{"compound": "CuFe₂KSe₄", "space_group": "P2", "method": "r2SCAN", "cell volume V [Å³]": 214.3, "number of atoms in the cell": 8}
{"compound": "WO2F2", "space_group": "Cmcm", "method": "r2SCAN+rVV10", "cell volume V (20 atoms) [Å³]": 247.0}